Calculated properties

crystal	symmetry	method	remark	result
LiScSe2	R-3m	mBEEF	-	conventional cell volume (hexagonal axes, 12 atoms) 248.2 Å³; volume per atom 20.68 Å³
MgRhSi2	Cmcm	DFT-PBEsol	-	cell volume V (Z = 4) 239.6 Å³
sodium lanthanum titanate	Amm2	DFT-PBE	doubtful: the cell isn't fully relaxed	unit cell volume (20 atoms) 240.6 Å³; volume per atom 12.03 Å³
RhNi3	I4/mmm	PET-OMat-S (machine-learned potential)	-	unit cell volume (Z = 2) 93.91 Å³
AuLa3C	C2/m	DFT-r2SCAN	-	cell volume 548.2 Å³; number of formula units Z 4; volume per atom 27.41 Å³
MgZnS2	Pmc21	DFT-PBE	-	conventional cell volume (8 atoms) 173.0 Å³; volume per atom 21.62 Å³
ZrTi3N2	Amm2	mBEEF	-	unit-cell volume 157.5 Å³; number of formula units Z 2; volume per atom 13.13 Å³
Ga3Ba3N5	C2/c	DFT-r2SCAN	-	unit cell volume (Z = 8) 1533 Å³
CrMo2Si2C5	P3m1	DFT-r2SCAN	-	unit-cell volume (10 atoms) 113.7 Å³
AuNb3Ta2	P4/mmm	DFT-r2SCAN	-	unit cell volume 107.6 Å³; number of formula units Z 1; volume per atom 17.93 Å³
Li2MgSbS4	I-42m	DFT-PBEsol	-	volume of the unit cell (Z = 2) 359.0 Å³; volume per atom 22.44 Å³
Sc4TiCo5	P4/mmm	DFT-r2SCAN	-	unit cell volume 150.0 Å³; number of atoms in the cell 10
Hg2Pb2SSe3	R3m	DFT-HSE06	-	unit-cell volume (hexagonal axes) 793.5 Å³; number of formula units Z 3
Al18AuPtBa5	P4/nmm	DFT-r2SCAN	-	unit cell volume 1157 Å³; number of atoms in the cell 50
MoNb4	I4/m	DFT-PBEsol	-	unit cell volume (Z = 2) 170.1 Å³
Mo2Sc4C3O3	P-3m1	DFT-r2SCAN	-	unit cell volume 131.4 Å³; number of atoms in the cell 12
YVO4	I41/amd	PET-OMat-S (machine-learned potential)	-	cell volume V 330.0 Å³; number of formula units Z 4
Sr3NaSbO6	R-3c	DFT-PBE	-	cell volume (hexagonal axes) 990.0 Å³; number of formula units Z 6
1T-tin diselenide	-	HSE06+D3	-	volume of the unit cell (Z = 1) 79.98 Å³
AlZnCsAs2	I-4m2	r2SCAN+rVV10	-	unit cell volume 255.7 Å³; number of atoms in the cell 10
ZnHgCd2Se4	Cm	DFT-PBEsol	-	unit cell volume 427.7 Å³; number of formula units Z 2
GaCuZnIr	F-43m	optB88-vdW	-	conventional cell volume (16 atoms) 224.0 Å³
monoclinic zirconia	-	DFT-r2SCAN	-	volume of the conventional unit cell (Z = 4) 141.6 Å³
terbium nitride	Fm-3m	DFT-PBE	-	unit cell volume (Z = 4) 121.0 Å³; volume per atom 15.13 Å³